With DFT-PBEsol, we obtain for a (001)-oriented surface of Cu2Au4Sr3 (C2/m) (slab thickness = 8.4 Å) a work function of 3.24 eV.
Calculations on a (110)-oriented surface of InNbTi2 (Fm-3m) (slab thickness = 11.6 Å) with DFT (LDA) yield a work function of 4.22 eV.
Calculations on a (001)-oriented surface of ThCr2Si2-type Co2PrP2 (terminated by Pr over P) with DFT-r2SCAN yield a work function of 3.03 eV.
Calculations on a (110)-oriented surface of ZnLaSi (I4_1md) (slab thickness = 7.5 Å) with DFT-HSE06 yield a work function of 3.39 eV.
With DFT-PBEsol, we obtain for the (001) surface of SrAuSn2 (Cmcm) (9.3 Å film) a work function of 3.96 eV.
With DFT-r2SCAN, we obtain for the (001) surface of ScZrTi2As2 (I4mm) (ending in Sc over As) a work function of 2.42 eV.
With r²SCAN+rVV10, we obtain for a (0001)-oriented surface of ZrFe6Ge4 (R-3m) (slab thickness = 6.6 Å) (remark: not the ground state) a work function of 5.17 eV.
Calculations on the (101) surface of Ba2Rh3IrGe4 (P-4m2) (ending in half a plane of Ba over 2 Rh) with DFT-r2SCAN yield a work function of 2.58 eV.
Calculations on a (100)-oriented surface of Sn8NiLa4 (Pmm2) (terminated by La2Sn4 over La2NiSn4) with DFT-r2SCAN yield a work function of 3.50 eV.
With DFT-r2SCAN, we obtain for a (110)-oriented surface of CuMg4Y (Cmmm) (terminated by a half layer of Mg over Mg and Mg) a work function of 3.50 eV.
With DFT-HSE06, we obtain for a (10-10)-oriented surface of dititanium carbide (P-3m1) (slab thickness = 10.5 Å) a work function of 2.50 eV.
With DFT-r2SCAN, we obtain for the (10-10) surface of HoAgSn (P63mc) (ending in AgSn over 2 Ho) a work function of 4.57 eV.
With DFT-PBEsol, we obtain for a (100)-oriented surface of Ga2AgAsSe2 (I-4m2) (slab thickness = 10.0 Å) a work function of 4.48 eV.
With DFT-PBEsol, we obtain for the (100) surface of CoNi (Pmma) a work function of 5.21 eV.
With DFT-r2SCAN, we obtain for the (130) surface of Zr4BN2 (Cmcm) (ending in ZrB over 2 Zr) a work function of 3.43 eV.
Calculations on the (211) surface of Nb2NiSi2 (P4/mbm) (no spin) with DFT-r2SCAN yield a work function of 4.46 eV.
Calculations on the (001) surface of YCoGa (Pnma) (ending in Y over Ga) with DFT-r2SCAN yield a work function of 2.45 eV.
Calculations on a (100)-oriented surface of IrNiNb (Pnma) (treated as non-magnetic) with DFT-r2SCAN yield a work function of 4.12 eV.
With DFT-r2SCAN, we obtain for a (001)-oriented surface of Zr2Te (Pnma) (terminated by Te over 2 Zr) a work function of 3.66 eV.
Calculations on a (101)-oriented surface of RuMnSrAs2 (I-4m2) (terminated by Sr over Ru) with DFT-r2SCAN yield a work function of 2.44 eV.
With DFT-r2SCAN, we obtain for the (110) surface of AgGe2As3 (Cc) (ending in Ag over As and Ge) a work function of 4.86 eV.
Calculations on a (110)-oriented surface of Fe5SiB2 (I4/mcm) (terminated by B over Fe4B2) with DFT-r2SCAN yield a work function of 4.94 eV.
With DFT-r2SCAN, we obtain for a (010)-oriented surface of IrRu7O16 (Immm) (terminated by 4 O over Ru7IrO8) a work function of 5.66 eV.
Calculations on a (111)-oriented surface of full-Heusler MnCo2Ge (terminated by Co over Ge) with DFT-r2SCAN yield a work function of 3.74 eV.
Calculations on a (110)-oriented surface of Zr3Hf2C2N3 (I4/mmm) (slab thickness = 9.2 Å) with rev-vdW-DF2 yield a work function of 3.03 eV.
Calculations on a (105)-oriented surface of In3AuMg6 (P4/mmm) with DFT-r2SCAN yield a work function of 3.83 eV.
With DFT-PBEsol, we obtain for a (100)-oriented surface of TiEuO3Cl (C2/m) (slab thickness = 9.3 Å) a work function of 5.50 eV.
With DFT-r2SCAN, we obtain for the (010) surface of V5W3 (Cmmm) (ending in V3W over V2W2) a work function of 4.89 eV.
With r²SCAN+rVV10, we obtain for a (10-1)-oriented surface of Sn6Se5 (C2/m) a work function of 4.03 eV.
Calculations on the (10-10) surface of Li2Ti3Sb3 (P63/mcm) with DFT-r2SCAN yield a work function of 4.51 eV.
With DFT-r2SCAN, we obtain for the (001) surface of NbW4Mo3 (Pmmm) (ending in NbW over WMo) a work function of 4.71 eV.
With DFT-r2SCAN, we obtain for a (0001)-oriented surface of Mo4Hf9Si (P6_3/mmc) (terminated by 3 Hf over Hf3Mo3Si) a work function of 3.08 eV.